Computed values

crystal, symmetry, system, functional, mean electron effective mass [m_e]
Ge2HfN4, Pm, +3% biaxial strain in the (010) plane, PBEsol, 0.28